Ga2Al3Sb3As2 in Imm2 by TM => unit-cell volume 521.3 Å³, number of formula units Z 2
BaGe2F6 in No. 15 by r2SCAN => unit-cell volume (36 atoms) 597.6 Å³
NbFeSr2O6 in No. 12 by r2SCAN (remark: not the ground state) => unit-cell volume (Z = 2) 250.3 Å³
Ta2Fe2Mn3O12 in No. 1 by r2SCAN => unit-cell volume 212.2 Å³, number of atoms in the cell 19
AgZnRh4Sc2B in No. 107 by BEEF-vdW => unit-cell volume 271.1 Å³, number of formula units Z 2
In7V8ReO32 in C2/m by r2SCAN => unit-cell volume (96 atoms) 1291 Å³
ScZrTi in P-6m2 by r2SCAN => unit-cell volume 63.66 Å³, number of formula units Z 1
GaTiCu2 in No. 225 by r²SCAN+rVV10 => unit-cell volume 209.8 Å³, number of formula units Z 4
Hg2SiSF6 in No. 227 by r2SCAN => unit-cell volume (80 atoms) 1153 Å³
WNbO4 in No. 65 by PET-OMAD-S (machine-learned potential) => unit-cell volume (12 atoms) 135.8 Å³, volume per atom 11.32 Å³
RuIrO4 in Cmmm by optB88-vdW => unit-cell volume 129.2 Å³, number of atoms in the cell 12
W2N in No. 162 by MACE-MPA-0 (machine-learned potential) => unit-cell volume 112.9 Å³, number of atoms in the cell 9
PbCrLa in No. 194 by PBE => unit-cell volume (12 atoms) 328.8 Å³
GeTe in No. 194 by rev-vdW-DF2 => unit-cell volume 114.4 Å³, number of formula units Z 2, volume per atom 28.60 Å³
Th2TeI2 in R-3m by r²SCAN+rVV10 => unit-cell volume (hexagonal axes) 508.2 Å³, number of atoms in the cell 15
CaH2 in Fm-3m by r2SCAN => unit-cell volume 159.3 Å³, number of formula units Z 4